Simulation summary

ZnIrLa [#187], (11-20) face, 6.5 Å thick layer | r2SCAN+D3(BJ)-ATM+SOC | density of states within about 0.2 eV of the Fermi level: 0.482 states/eV per atom
CaZnGa2Al [I-4m2], -1.5% biaxial strain in the (001) plane | BLYP | density of states within about 0.2 eV of the Fermi level: 0.222 states/eV per atom | energy relative to the unstrained cell: 3.252 meV/atom | mean in-plane stress, positive in tension: -1.625 GPa